Calculated properties

[DFT (r2SCAN)] Hf2Co2SnSb [P321, trigonal]: total magnetic moment = 0.00 μB/formula unit
[DFT (r2SCAN)] La2NiNpO6 [P2_1/c, monoclinic]: total magnetic moment = 0.00 μB/formula unit
[r2SCAN+rVV10] NaTh2O2Te2Cl [I4/mmm, tetragonal]: total magnetic moment = 0.00 μB/formula unit
[r2SCAN+rVV10] Na18Ca2Mg20RhBi19 [P4, tetragonal] (remark: the magnetic order is undecided): total magnetic moment = 1.99 μB/formula unit
[r2SCAN+rVV10] WMoSe4 [P-6m2, hexagonal]: total magnetic moment = 0.00 μB/formula unit
[DFT (r2SCAN)] BaFe2P2 [I4/mmm, tetragonal]: total magnetic moment = 0.00 μB/formula unit
[r2SCAN+rVV10] BiAs [R3m]: total magnetic moment = 0.00 μB/formula unit
[DFT (r2SCAN)] Ga5Ge2 [P2_1/c, monoclinic]: total magnetic moment = 0.00 μB/formula unit
[hybrid DFT (HSE06)] UZn2Ge2 [I4/mmm] (remark: another spin order may be lower): total magnetic moment = 2.37 μB/formula unit
[DFT-PBEsol] Zr2SnB2 [P-6m2, hexagonal]: total magnetic moment = 0.00 μB/formula unit
[DFT (r2SCAN)] TiNb4S8 [P6_3/mmc, hexagonal]: total magnetic moment = 0.18 μB/formula unit
[r2SCAN+rVV10] Na2GeSe3 [Cmc2_1, orthorhombic]: total magnetic moment = 0.00 μB/formula unit
[r2SCAN+U] Li2FeRhO4 [P2/m]: total magnetic moment = 0.00 μB/formula unit
[DFT-PBEsol] Co8SiGe3 [Pm, monoclinic] (remark: another spin order may be lower): total magnetic moment = 2.60 μB/formula unit
[hybrid DFT (HSE06)] EuAu2Ge2 [I4/mmm, tetragonal] (remark: other calculations of this phase find no net moment): total magnetic moment = 7.00 μB/formula unit
[hybrid DFT (HSE06)] PrEu2TaO6 [P2_1/c, monoclinic] (remark: 4f moments left out): total magnetic moment = 0.00 μB/formula unit
[hybrid DFT (HSE06)] Cs2NaFeF6 [Fm-3m, cubic] (remark: other calculations of this phase find no net moment): total magnetic moment = 5.0 μB/formula unit
[PBE+U] Tl5HgVO6 [P-31c, trigonal]: total magnetic moment = 0.00 μB/formula unit
[DFT-PBE] BaLu2F8 [C2/m, monoclinic]: total magnetic moment = 0.00 μB/formula unit
[r2SCAN+rVV10] Na3TcBr8 [C222, orthorhombic]: total magnetic moment = 2.81 μB/formula unit
[DFT (r2SCAN)] Mg2HfNi9 [R-3m, rhombohedral]: total magnetic moment = 2.72 μB/formula unit
[r2SCAN+rVV10] Zr2Te5 [P2_1/m, monoclinic]: total magnetic moment = 0.00 μB/formula unit
[r2SCAN+U] Li7VF9 [Cm, monoclinic]: total magnetic moment = 0.00 μB/formula unit
[DFT (r2SCAN)] NiIn2F8 [P2_1/c, monoclinic] (remark: another spin order may be lower): total magnetic moment = 2.00 μB/formula unit